Calculated properties

| Compound | Symmetry | Case | Functional | Result |
|---|---|---|---|---|
| PtLuP | P-6m2, #187 | - | DFT (PBEsol) | electronic density of states near the Fermi level (within about 0.2 eV) 0.366 states/eV per atom; average Fermi velocity 5.992 10⁵ m/s; direction-averaged ωp 4.647 eV; bare in-plane plasma frequency ωp,ab 4.397 eV; unscreened plasma frequency along c 5.111 eV; directionally averaged resistivity–mean free path product 15.67 10⁻¹⁶ Ω m² |
| WY2 | I4/mmm, #139 | - | HSE06 hybrid DFT | electronic density of states near the Fermi level (within about 0.2 eV) 1.196 states/eV per atom; average Fermi velocity 3.855 10⁵ m/s |
| CuIrTi | Cmcm, #63 | P = 5 GPa | r2SCAN meta-GGA | electronic density of states near the Fermi level (within about 0.2 eV) 0.331 states/eV per atom |
| VTiTa2Si4 | Pmm2, #25 | - | HSE06 hybrid DFT | electronic density of states near the Fermi level (within about 0.2 eV) 0.298 states/eV per atom |